DFT results

Compound; Symmetry; Functional; Calculated band gap [eV]
Ba5Co4MnO14; P21; hybrid DFT (HSE06); 1.81